Computed values

r2SCAN run on ordered SnAs0.75P0.25 (P4/mmm) finished: E_above_hull = 37 meV/atom, cohesion energy = 3.16 eV atom⁻¹, total DOS at the Fermi energy = 0.34 per eV per atom, band value of the electronic specific heat coefficient = 1.58 mJ/(mol K²), density ρ = 6.53 g/cc, ΔEf with SOC = -0.028 eV atom⁻¹